Simulation summary

According to r2SCAN meta-GGA, Al$_5$Pd$_3$Y$_2$ (#36) has a formation energy relative to the convex hull of 60 meV atom⁻¹, an atomisation energy per atom of 4.67 eV/atom, a total DOS at the Fermi energy of 0.39 per eV per atom, an unenhanced Sommerfeld coefficient γ of 9.3 mJ/(mol K²) and a ρ$_{calc}$ of 5.79 g/cm³.
According to r2SCAN meta-GGA, CuRu$_5$Si$_4$ (#123) has a formation energy relative to the convex hull of 43 meV atom⁻¹, an atomisation energy per atom of 5.89 eV/atom, a total DOS at the Fermi energy of 0.58 per eV per atom, an unenhanced Sommerfeld coefficient γ of 13.7 mJ/(mol K²) and a ρ$_{calc}$ of 9.09 g/cm³.
According to DFT (PBEsol), PdPt (#187) has a lowest zone-center optical phonon frequency (negative if imaginary) of 52.71 cm-1, a mean coefficient of linear thermal expansion at room temperature of 9.615 10⁻⁶/K, an α$_{⊥c}$(300 K) of 9.745 10⁻⁶/K, a c-axis coefficient of thermal expansion (CTE) at room temperature of 9.356 10⁻⁶/K, an overall Grueneisen parameter (T = 300 K) of 2.486 and a C$_p$ at room temperature of 51.74 J/(mol K).
At the r2SCAN+rVV10 level, CaPaS$_4$Tl$_2$ (#10) shows a formation energy relative to the convex hull of 30 meV atom⁻¹, an atomisation energy per atom of 4.76 eV/atom, a total DOS at the Fermi energy of 0.23 per eV per atom, an unenhanced Sommerfeld coefficient γ of 4.32 mJ/(mol K²), a ρ$_{calc}$ of 6.35 g/cm³ and a formation energy E$_f$ calculated with spin–orbit coupling (SOC) of -1.464 eV/atom.
At the r2SCAN+rVV10 level, Ni$_2$Te$_3$ (#166) shows a formation energy relative to the convex hull of 82 meV atom⁻¹, an atomisation energy per atom of 3.62 eV/atom, a total DOS at the Fermi energy of 0.68 per eV per atom, an unenhanced Sommerfeld coefficient γ of 8.05 mJ/(mol K²), a ρ$_{calc}$ of 7.94 g/cm³ and a formation energy E$_f$ calculated with spin–orbit coupling (SOC) of -0.150 eV/atom. Measurements on NiTe1.5 (alloy) find a density of 7.87 g/cm³ (powder, X-ray density).
At the r2SCAN+U+rVV10 level, Co$_3$O$_8$Te (#166) shows a lattice vibrational entropy at 50 K of 8 J/(mol K), a lattice vibrational entropy at 100 K of 30 J/(mol K), a lattice vibrational entropy at 200 K of 95 J/(mol K), a lattice vibrational entropy at 298 K of 164 J/(mol K), a lattice vibrational entropy at 600 K of 334 J/(mol K) and a lattice vibrational entropy at 1000 K of 476 J/(mol K).
According to r2SCAN meta-GGA, LaPtSi (#109) has a formation energy relative to the convex hull of 0.0 meV atom⁻¹, an atomisation energy per atom of 6.01 eV/atom, a total DOS at the Fermi energy of 0.63 per eV per atom, an unenhanced Sommerfeld coefficient γ of 4.44 mJ/(mol K²), a ρ$_{calc}$ of 9.02 g/cm³ and a formation energy E$_f$ calculated with spin–orbit coupling (SOC) of -1.241 eV/atom.
At the r2SCAN+rVV10, harmonic level, Ag$_2$GeHgS$_3$Te (#8) shows a maximum phonon frequency (r2SCAN) of 388 cm-1, a vibrational contribution to the entropy at 298 K using the r²SCAN functional of 332.0 J/(mol K), a r2SCAN imaginary soft-mode frequency (most negative value, 0 if none) of 0 cm-1, an RMS displacement of Ag along one axis at 0 K (r2SCAN) of 0.0574 Å, an average vibrational frequency of Ag (r2SCAN) of 72 cm-1 and a mean force constant of Ag (r2SCAN) of 51 N/m.
According to r2SCAN meta-GGA, MoRuV$_4$ (#123) has a formation energy relative to the convex hull of 10 meV atom⁻¹, an atomisation energy per atom of 5.37 eV/atom, a total DOS at the Fermi energy of 0.46 per eV per atom, an unenhanced Sommerfeld coefficient γ of 6.60 mJ/(mol K²) and a ρ$_{calc}$ of 8.19 g/cm³.
At the r2SCAN meta-GGA level, Ba$_3$NiZn$_3$ (#12) shows a formation energy relative to the convex hull of 67 meV atom⁻¹, an atomisation energy per atom of 2.29 eV/atom, a total DOS at the Fermi energy of 0.63 per eV per atom, an unenhanced Sommerfeld coefficient γ of 10.43 mJ/(mol K²) and a ρ$_{calc}$ of 5.28 g/cm³.
At the r2SCAN meta-GGA level, AgRu$_3$Sc$_4$ (#123) shows a formation energy relative to the convex hull of 10 meV atom⁻¹, an atomisation energy per atom of 5.28 eV/atom, a total DOS at the Fermi energy of 0.47 per eV per atom, an unenhanced Sommerfeld coefficient γ of 8.88 mJ/(mol K²) and a ρ$_{calc}$ of 7.22 g/cm³.
According to r2SCAN meta-GGA, Mo$_2$Sb$_3$ (#12) has a formation energy relative to the convex hull of 14 meV atom⁻¹, an atomisation energy per atom of 3.77 eV/atom, a total DOS at the Fermi energy of 0.31 per eV per atom, an unenhanced Sommerfeld coefficient γ of 3.65 mJ/(mol K²), a ρ$_{calc}$ of 8.71 g/cm³ and a formation energy E$_f$ calculated with spin–orbit coupling (SOC) of 0.016 eV/atom.